* YBi2O4Cl (P4/mmm): r2SCAN highest LO frequency of the IR-active modes 554 cm⁻¹
* ZrNb(PO4)3 (R3c): r2SCAN highest LO frequency of the IR-active modes 1266 cm⁻¹
* Ba2SnO2Se2 (I4/mmm): r2SCAN highest LO frequency of the IR-active modes 402 cm⁻¹
* Y2P4O13 (C2221): r2SCAN highest LO frequency of the IR-active modes 1345 cm⁻¹
* Rb2Sn(IO3)6 (R-3): r2SCAN highest LO frequency of the IR-active modes 834 cm⁻¹
* Ag2Cu2O3 (I41/amd): r2SCAN and PBEsol+U highest LO frequency of the IR-active modes 652 cm⁻¹
* Ag2ZnSnS4 (I-42m): r2SCAN highest LO frequency of the IR-active modes 354 cm⁻¹
* InAlTeO6 (P-31c): r2SCAN highest LO frequency of the IR-active modes 786 cm⁻¹
* ordered Mg0.2Hg0.4Cd0.4Te (I-4m2): r2SCAN and r2SCAN+rVV10 highest LO frequency of the IR-active modes 280 cm⁻¹
* KRe2O4F7 (P2/c): r2SCAN and r2SCAN+rVV10 highest LO frequency of the IR-active modes 1070 cm⁻¹
* CoBPO4(OH)2 (P3121): r2SCAN+U and HSE06 highest LO frequency of the IR-active modes 3719 cm⁻¹
* ordered AgGaSe0.5S1.5 (C2): r2SCAN highest LO frequency of the IR-active modes 381 cm⁻¹
* ordered Sn0.75Ge0.25S (Pm): r2SCAN and r2SCAN+rVV10 highest LO frequency of the IR-active modes 314 cm⁻¹
* Na4SiO4 (P-1): r2SCAN highest LO frequency of the IR-active modes 976 cm⁻¹
* CaLaFeCrO6 (Pc): r2SCAN+U and HSE06 highest LO frequency of the IR-active modes 742 cm⁻¹
* beta-KSiH3: r2SCAN highest LO frequency of the IR-active modes 2000 cm⁻¹
* CrP3O9 (P21/c): r2SCAN+U and HSE06 highest LO frequency of the IR-active modes 1342 cm⁻¹
* Y2Mo2O7 (I41/a): PBEsol+U highest LO frequency of the IR-active modes 687 cm⁻¹
* CaMg2F6 (C2/m): r2SCAN highest LO frequency of the IR-active modes 623 cm⁻¹
* Ca3CoIrO6 (C2/c): r2SCAN+U and HSE06 highest LO frequency of the IR-active modes 697 cm⁻¹
* ordered Ba0.5Sr0.5Al2O4 (Imm2): r2SCAN highest LO frequency of the IR-active modes 961 cm⁻¹
* Ba2OTe (P4/nmm): r2SCAN and r2SCAN+rVV10 highest LO frequency of the IR-active modes 433 cm⁻¹
* K2AlF5·H2O (Cmcm): r2SCAN highest LO frequency of the IR-active modes 3638 cm⁻¹
* Ba2Sc2O5 (Pbam): r2SCAN highest LO frequency of the IR-active modes 730 cm⁻¹
* RbNd2CuS4 (Cmcm): r2SCAN highest LO frequency of the IR-active modes 327 cm⁻¹
* ordered Hg0.4Cd0.4Zn0.2Te (I-4m2): r2SCAN and r2SCAN+rVV10 highest LO frequency of the IR-active modes 181 cm⁻¹
* TlNb2PS10 (Pc): r2SCAN and r2SCAN+rVV10 highest LO frequency of the IR-active modes 627 cm⁻¹
* Zn2MnTe3 (Cc): r2SCAN+rVV10 and PBEsol+U highest LO frequency of the IR-active modes 212 cm⁻¹
* rutile GeO2 (P42/mnm): r2SCAN highest LO frequency of the IR-active modes 822 cm⁻¹
* Ni2NbBO6 (Pnma): r2SCAN+U and HSE06 highest LO frequency of the IR-active modes 1115 cm⁻¹
* GeSbSe (Pnna): r2SCAN and r2SCAN+rVV10 highest LO frequency of the IR-active modes 304 cm⁻¹
* half-Heusler TbNiSb (F-43m): r2SCAN highest LO frequency of the IR-active modes 186 cm⁻¹